Task: estimate the PBE result for Lu3ZrN4 (No. 221).
Answer: volume of the conventional unit cell (8 atoms) 104.5 Å³

Q: What does PBEsol give for Cs2GeBr3Cl2I (No. 8)?
A: The unit-cell volume (18 atoms) is 611.0 Å³.

Q: What does r2SCAN give for SmGa (No. 63)?
A: The unit-cell volume (8 atoms) is 203.1 Å³.

Q: What does PBEsol give for zinc-blende CdTe (F-43m)?
A: The unit cell volume (8 atoms) is 273.7 Å³.

Task: estimate the r²SCAN+U result for FeAs3O9 (No. 9).
Answer: volume of the conventional unit cell (52 atoms) 715.5 Å³

Q: What does r2SCAN give for lanthanum oxytelluride (No. 139)?
A: The unit cell volume (10 atoms) is 224.6 Å³.

Task: estimate the HSE06+D3 result for HfS2BrCl (No. 1).
Answer: cell volume V (Z = 2) 254.5 Å³

Q: What does SevenNet-0+D3(BJ) (machine-learned potential) give for Sr2SeI2 (No. 166)?
A: The cell volume (hexagonal axes) is 568.5 Å³, the number of atoms in the cell is 15 and the volume per atom is 37.90 Å³.